Q: What does r2SCAN give for NbAuAl (I4mm)?
A: The volume of the unit cell (Z = 2) is 99.34 Å³.

Task: estimate the r2SCAN result for YRhSn (P-62m).
Answer: conventional cell volume (9 atoms) 188.5 Å³

Q: What does r2SCAN give for tetragonal MoWO₆ (P4mm)?
A: The volume of the unit cell is 112.5 Å³ and the number of atoms in the cell is 8.

Q: What does LDA give for cubic Hg₄Te₃Se (P4̄3m)?
A: The unit-cell volume (8 atoms) is 255.1 Å³ and the volume per atom is 31.89 Å³.

Task: estimate the vdW-DF-cx result for rhombohedral Pb₅Te₄Se (R3̄m).
Answer: cell volume (hexagonal axes, 30 atoms) 981.3 Å³

Task: estimate the GFN1-xTB (tight binding) result for trigonal TaW₃S₆Se₂ (P3m1).
Answer: unit cell volume (Z = 1) 208.2 Å³ and volume per atom 17.35 Å³

Task: estimate the r2SCAN+rVV10 result for monoclinic NpLiKSe₃ (P2₁/m).
Answer: cell volume (Z = 2) 336.7 Å³

Task: estimate the r2SCAN result for rhombohedral NBBF (R32).
Answer: volume of the conventional unit cell (hexagonal axes) 272.7 Å³, number of atoms in the cell 27 and volume per atom 10.10 Å³

Task: estimate the MACE-MPA-0 (machine-learned potential) result for tetragonal ErSb₂O₄Cl (P4/mmm).
Answer: conventional cell volume 123.3 Å³, number of formula units Z 1 and volume per atom 15.41 Å³

Task: estimate the HSE06 result for monoclinic scandium niobate (P2₁/c).
Answer: cell volume V (12 atoms) 141.6 Å³

Task: estimate the r2SCAN+D3(BJ) result for Zr4Te3Se (I4mm).
Answer: volume of the unit cell 384.8 Å³, number of atoms in the cell 16 and volume per atom 24.05 Å³

Q: What does SevenNet-l3i5+D3(BJ) (machine-learned potential) give for trigonal magnesium orthostannate (P3̄m1)?
A: The volume of the conventional unit cell (14 atoms) is 169.7 Å³.

Q: What does PBEsol give for hexagonal CuAu₂ (P6̄2m)?
A: The cell volume V is 137.1 Å³, the number of atoms in the cell is 9 and the volume per atom is 15.23 Å³.

Q: What does r2SCAN give for tetragonal In₉Cu₂O₂N₆ (I4̄m2)?
A: The cell volume (Z = 2) is 611.4 Å³.

Task: estimate the r2SCAN+rVV10 result for monoclinic silver dichloride (C2/m).
Answer: unit cell volume 143.5 Å³ and number of formula units Z 2

Task: estimate the BEEF-vdW result for orthorhombic CdCs₂ClI₃ (Immm).
Answer: unit cell volume 659.3 Å³ and number of atoms in the cell 14

Q: What does r2SCAN give for tetragonal Y₂NiO₄ (I4/mmm)?
A: The unit cell volume (Z = 2) is 167.3 Å³.

Q: What does r2SCAN+rVV10 give for trigonal GeSiAsP (P3m1)?
A: The volume of the unit cell is 89.48 Å³ and the number of formula units Z is 1.

Q: What does PBE give for orthorhombic As₂SiO₅ (Cmc2₁)?
A: The cell volume is 493.3 Å³, the number of atoms in the cell is 32 and the volume per atom is 15.41 Å³.

Task: estimate the r2SCAN result for Ba6PtS (R-3).
Answer: volume of the unit cell (hexagonal axes, 24 atoms) 1217 Å³ and volume per atom 50.72 Å³

Q: What does MACE-MPA-0 (machine-learned potential) give for tetragonal CuPtAg (P4/nmm)?
A: The unit cell volume (Z = 2) is 90.86 Å³.

Q: What does r2SCAN give for monoclinic InZnKTe₃ (Cc)?
A: The volume of the conventional unit cell is 911.5 Å³ and the number of formula units Z is 4.

Q: What does MACE-MPA-0 (machine-learned potential) give for MnIr2Zn (R-3m)?
A: The volume of the conventional unit cell (hexagonal axes, 12 atoms) is 165.9 Å³ and the volume per atom is 13.82 Å³.

Task: estimate the HSE06 result for tetragonal Ti₂Ge (I4/mcm).
Answer: unit cell volume 191.6 Å³ and number of atoms in the cell 12

Q: What does LDA give for B2 WMo?
A: The unit cell volume (2 atoms) is 30.32 Å³ and the volume per atom is 15.16 Å³.

Q: What does HSE06 give for Li2Cu4TiWTe8 (I-4m2)?
A: The unit-cell volume is 924.8 Å³, the number of atoms in the cell is 32 and the volume per atom is 28.90 Å³.

Task: estimate the PBEsol result for hexagonal lanthanum fluorosulfide (P6̄m2).
Answer: unit cell volume 57.69 Å³ and number of atoms in the cell 3

Q: What does SevenNet-l3i5 (machine-learned potential) give for tetragonal CoScTe (P4₂/mmc)?
A: The unit cell volume (Z = 2) is 116.2 Å³.

Task: estimate the HSE06 result for MgLu2CoO6 (R-3).
Answer: volume of the conventional unit cell (hexagonal axes) 315.3 Å³ and number of atoms in the cell 30

Task: estimate the PBE+D3 result for monoclinic AlGaLi₂O₄ (C2/m).
Answer: conventional cell volume 136.4 Å³ and number of formula units Z 2

Task: estimate the r2SCAN result for K2MgIn6 (P-3m1).
Answer: cell volume 265.1 Å³ and number of atoms in the cell 9

Task: estimate the rigid-ion Morse (force field) result for monoclinic SnMg₂GeO₆ (C2/m).
Answer: unit-cell volume 204.4 Å³, number of formula units Z 2 and volume per atom 10.22 Å³